DFT results

crystal & space group & theory & result \\
\hline
WS2 & P-6m2 & HSEsol & average electron effective mass 0.58 mₑ \\
CsVTeSe2 & P-1 & DFT (PBEsol) & bulk modulus K 12 GPa \\